First-principles data

L12 Pd3Fe (7.5 GPa) was studied in PBEsol, where its lowest zone-centre optic mode frequency (negative when imaginary) equals 147.3 cm^-1.
Within PBEsol + SOC, Mg2AgAu4Zn (P4/mmm) is found to have a bulk resistivity at room temperature of 7.2 μΩ-cm.